{"compound": "ZnBaAsF", "space_group": "P4/nmm, #129", "method": "GGA-PBEsol", "unit cell volume [Å³]": 165.5, "number of formula units Z": 2}
{"compound": "IrV", "space_group": "Cmcm, #63", "method": "HSE", "unit cell volume (Z = 8) [Å³]": 215.8}
{"compound": "Pb2ZnSnTe4", "space_group": "P2/m", "method": "GGA-PBEsol", "unit cell volume (Z = 1) [Å³]": 239.7, "volume per atom [Å³]": 29.97}
{"compound": "ZrSrBa2O5", "space_group": "Imm2, #44", "method": "HSE", "unit cell volume (18 atoms) [Å³]": 330.7}
{"compound": "GaPd8Ta2", "space_group": "Immm, #71", "method": "r²SCAN", "unit cell volume (Z = 2) [Å³]": 342.3, "volume per atom [Å³]": 15.56}
{"compound": "AgPtY2", "space_group": "Amm2, #38", "method": "HSEsol", "unit cell volume (8 atoms) [Å³]": 181.4, "volume per atom [Å³]": 22.67}
{"compound": "Sn7Co2Ca", "space_group": "I4/mmm, #139", "method": "r²SCAN", "unit cell volume [Å³]": 440.2, "number of formula units Z": 2, "volume per atom [Å³]": 22.01}
{"compound": "Pb2ZnTeO6", "space_group": "R3", "method": "r2SCANh", "unit cell volume (hexagonal axes) [Å³]": 386.4, "number of atoms in the cell": 30}